Calculations on the (001) surface of Fe7SnN2 in P4/mmm (ending in FeSn over N and, on the other side, ending in N over 2 Fe) with r2SCAN yield a mean surface excess energy per unit area of 0.91 J/m2 and an average tensile surface stress (τ11 + τ22)/2 of 0.7 N/m.
Calculations on niobium substituting for zirconium in orthorhombic K2Ag2ZrTe4 (potassium silver zirconium telluride) in No. 21 (1 of 4 replaced) with DD-RSH-CAM (remark: doubtful) yield a computed width of the largest electronic gap close to EF of 1.651 eV.
With HSE06, we obtain for cubic Fe-Co compound FeCo3 in No. 221 a computed E_gap of 0.0 eV.
With r²SCAN+rVV10, we obtain for F-43m GaSb(110) on Fm-3m Mg2Sn(110), fit 3 a W_sep of 0.833 J/m2, a smallest cross-interface atomic separation of 2.71 Å and an interface dipole of 0.310 eV.